Calculated properties

Cu2ZnSiSe4 in Pmn21 | DFT (r2SCAN) | largest longitudinal e 0.06 C/m² | largest longitudinal d 0.7 pC/N | largest shear d 1.1 pC/N | size of hydrostatic d 0.3 pC/N | largest longitudinal g 7.6 mV m/N | largest thickness coupling k2 0.0 %
RbKBr2F2 in Cmcm, +3% biaxial strain in the (100) plane | DFT (PBEsol) (remark: without LO-TO splitting) | highest zone-center phonon 278 cm-1
ScMgNi intermetallic in I4mm | DFT (r2SCAN) | plasma frequency 4.70 eV | rms Fermi velocity 5.20 ×10⁵ m/s | resistivity times mean free path 12.6 ×10⁻¹⁶ Ω m² | lowest plasma frequency 4.51 eV | highest plasma frequency 5.05 eV | resistivity times mean free path along best axis 9.91 ×10⁻¹⁶ Ω m²
SrZn₇O₈ (strontium zinc oxide) in P3m1 | hybrid DFT (HSE06) | volume 12.9 Å³/atom
Sr₆Mg₂N (strontium magnesium nitride) in Fm3̄m | DFT (r2SCAN) | plasma frequency 2.93 eV | rms Fermi velocity 3.94 ×10⁵ m/s | resistivity times mean free path 24.5 ×10⁻¹⁶ Ω m² | spin polarisation of current -18 %
cubic tungsten trioxide | DFT (r2SCAN) | electron density of states mass 2.0 m_e | effective density of conduction states at 300 K 7e+19 per cm³ | distance to the next conduction band 0.00 eV | hole mass 1.9 m_e | hole density of states mass 10 m_e | effective density of valence states at 300 K 8.3e+20 per cm³
CaMnAl4SiO3(PO4)3(OH)5 in C2/m | hybrid DFT (HSE06) | calculated least direct gap 6.21 eV
CaLaMn₂O₆ (calcium lanthanum manganese oxide) in Pmn2₁ | r2SCAN+U | magnetisation 0.73 T | spin polarisation at Fermi level 100 %